DFT results

At the TM level, In at the Ge position (3-fold site) in triclinic Ge2SbSe3 [P-1, #2] (1 in 12) shows a DOS near EF (about ±0.4 eV) of 0.242 states/eV per atom. According to LDA, monoclinic La2AgSi [P21/m, #11] has a DOS near EF (about ±0.4 eV) of 0.983 states/eV per atom. According to r²SCAN, monoclinic Sc6TeSe4 [C2/m, #12] (on the lattice of Sc6TeS4) has a DOS near EF (about ±0.4 eV) of 0.558 states/eV per atom. According to BLYP, Al4Zr3C6 [R-3m] has a DOS near EF (about ±0.4 eV) of 0.166 states/eV per atom. At the HSE06 level, monoclinic ordered Ag4Al1.5Ga1.5 [Pm, #6] (Pm order with 29% unlike pairs) shows a DOS near EF (about ±0.4 eV) of 0.237 states/eV per atom. According to MS0, tetragonal ordered Ta0.5Nb0.5Ru3 [I4/mmm, #139] has a DOS near EF (about ±0.4 eV) of 1.061 states/eV per atom. According to r2SCAN+rVV10+SOC, Cu at the Zn position in tetragonal Mg6IrZn [I4/mmm, #139] (1 in 9) has a DOS near EF (about ±0.4 eV) of 0.300 states/eV per atom. At the r2SCAN+SOC level, a neutral In antisite on the Ga site in tetragonal ordered ScIn0.8Ga0.2 [P4/mmm, #123] (40-atom cell) shows a DOS near EF (about ±0.4 eV) of 0.780 states/eV per atom. According to LDA, TaRuSi [P-6m2] has a DOS near EF (about ±0.4 eV) of 0.552 states/eV per atom. According to r²SCAN, orthorhombic IrCo6Ni5 [Cmmm, #65] has a DOS near EF (about ±0.4 eV) of 0.854 states/eV per atom, a spin polarisation in the vicinity of the Fermi level of -61.78 % and a maximum site-projected spin moment of 2.014 Bohr magnetons. According to r2SCAN+rVV10, cubic Co4InSe8 [F-43m, #216] has a DOS near EF (about ±0.4 eV) of 0.522 states/eV per atom. According to r²SCAN, Mn at the Nb position in L12 NbRu3 (1 in 8) has a DOS near EF (about ±0.4 eV) of 1.049 states/eV per atom, a spin polarisation in the vicinity of the Fermi level of 0.91 % and a maximum site-projected spin moment of 3.230 Bohr magnetons. At the vdW-DF3-opt2 level, tetragonal SrPtGa6 [P4/mmm, #123] shows a DOS near EF (about ±0.4 eV) of 0.306 states/eV per atom. According to OFR2, trigonal Zr3NbGa2C2 [P3m1, #156] has a DOS near EF (about ±0.4 eV) of 0.370 states/eV per atom. At the r²SCAN level, orthorhombic PuPd2Si2 [Fmmm, #69] shows a DOS near EF (about ±0.4 eV) of 0.967 states/eV per atom and a maximum site-projected spin moment of 4.975 Bohr magnetons. According to r²SCAN, orthorhombic La4AsPTe2 [Pmm2, #25] has a DOS near EF (about ±0.4 eV) of 0.414 states/eV per atom, a shear modulus (VRH average) of 35.75 GPa, a polycrystalline Young's modulus (Hill) of 90.32 GPa, an enthalpy of mixing ΔH_mix from the Pmmn end members La2AsTe and La2PTe of 1.667 meV per atom, a VRH Poisson's ratio of 0.263 and a longitudinal wave speed cL in a polycrystal of 4.292 km/s.